First-principles data

Ge2IrRh (space group Pmc21, orthorhombic), 1 + 1 superlattice
functional: PET-MAD-S 1.6 (machine-learned potential)
energy of formation: -0.45 eV/atom

Bi2SnTe4 (space group Cmcm, orthorhombic)
functional: r2SCAN+rVV10
energy of formation: -0.21 eV/atom
experimental value: Bi2SnTe4 (R-3m): formation enthalpy = -170.5 kJ/mol, or -0.2524 eV/atom (298 K, EMF)

CsKO3Pb (space group C2/c, monoclinic)
functional: DFT (r2SCAN)
energy of formation: -1.38 eV/atom

CoNbPd2Si4 (space group Pm, monoclinic)
functional: PET-OMat-S (machine-learned potential)
energy of formation: -0.41 eV/atom

Co2CuNi3 (space group P-3m1, trigonal)
functional: DFT (r2SCAN)
energy of formation: 0.05 eV/atom

AlGaTaZn (space group I-4m2, tetragonal)
functional: DFT (r2SCAN)
energy of formation: -0.17 eV/atom

AlNZr2 (space group R3m, rhombohedral)
functional: MACE-MPA-0 (machine-learned potential)
energy of formation: -1.07 eV/atom

Co2La2NiPt (space group Pmma, orthorhombic), 1 + 1 superlattice
functional: TM
remark: doubtful: it includes the strain energy of another functional's geometry
energy of formation: -0.21 eV/atom